Calculated properties

| compound | space group | system | functional | E_surf [J/m²] |
|---|---|---|---|---|
| (010)-oriented CuS2O7 surface | C2/c, No. 15 | - | r2SCAN+U+rVV10 | 0.30 |
| (101)-oriented melilite-type Y2Be2GeO7 surface | - | outermost layer Y, subsurface O | r²SCAN | 1.67 |